r²SCAN+rVV10 gives Cs2PoI6 in Fm-3m a vibrational contribution to the free energy at 50 K of 7 meV per atom, a vibrational contribution to the free energy at 100 K of -7 meV per atom, a vibrational contribution to the free energy at 200 K of -51 meV per atom, a vibrational contribution to the free energy at 298 K of -107 meV per atom, a vibrational contribution to the free energy at 600 K of -325 meV per atom and a vibrational contribution to the free energy at 1000 K of -673 meV per atom.